First-principles data

Compound; Symmetry; System; Theory; Remark; Result
AlCoRhMn; F-43m, no. 216; -; DFT (PBEsol); -; "density of states within about 0.4 eV of the Fermi level 0.603 states/eV per atom; spin polarisation near the Fermi level 74.16 %; largest spin moment on one atom 3.000 μB"
AlMo₄GeC₂; P-6m2, no. 187; -; PET-MAD-S 1.6 (machine-learned potential); without LO-TO splitting; highest zone-center phonon frequency 581 cm-1
RhNbAs; Pnma, no. 62; -; DFT (r2SCAN); -; states at the Fermi level 0.60 per eV per atom
fcc Au(100)/orthorhombic PbZrO₃(001) Schottky contact; -; -; r²SCAN+rVV10 with HSE06 band edges; this method failed a lab check: a barrier's change between two metals on one substrate; "electron barrier 1.53 eV; hole barrier 2.00 eV"
MoTeSe; Pnnm, no. 58; -; DFT (r2SCAN); -; bulk modulus 30 GPa
Y2Pd3Pt3; Pmmm; -; DFT (r2SCAN); -; "permittivity at 633 nm (ε1) 17; permittivity at 633 nm (ε2) 20"
Bi₅Se₅S₂; C2/m, no. 12; -; r²SCAN+rVV10; -; "absorption of a small sphere in water (400 to 700 nm) 6.9 μm²/μm³; absorption of a small sphere in water (700 to 1350 nm) 3.8 μm²/μm³"
Sc2MgPt4Al; P4/mmm; -; DFT (r2SCAN); -; "states at Fermi level with spin-orbit coupling 0.36 per eV per atom; cohesive energy with spin-orbit coupling 5.37 eV/atom"
Tl3YNp2Te6; C2/m; -; hybrid DFT (HSE06); -; calculated band gap 0.99 eV
SO₂; Aea2, no. 41; at 3 GPa; rVV10; -; lowest optical phonon at the zone centre (negative if imaginary) 92.10 cm⁻¹
Co₂SrB₂; I4/mmm, no. 139; -; DFT (r2SCAN); -; "wavelength (dip in reflectance) 470 nm; reflectance (dip in reflectance) 27 %"
P42/mnm ZnF2(100) on P63/mmc MoTe2(0001); -; -; r²SCAN+rVV10; -; "work of separation 0.276 J/m²; shortest distance across 3.20 Å; interface dipole 0.304 eV"
Ni0.625Mg0.375TiO3; R-3; random alloy; r²SCAN+U; -; volume 10.2 Å³/atom
ordered AgGa₀.₅Al₀.₅O₂; P-3m1, no. 164; -; DFT (r2SCAN); without LO-TO splitting; highest zone-center phonon frequency 744 cm-1
TlPH₂Se₂; C2/m, no. 12; -; r²SCAN+rVV10; -; mean electron effective mass 0.43 m_e
GaMg₂Ba; Cmcm, no. 63; -; DFT (r2SCAN); -; formation energy -0.27 eV/atom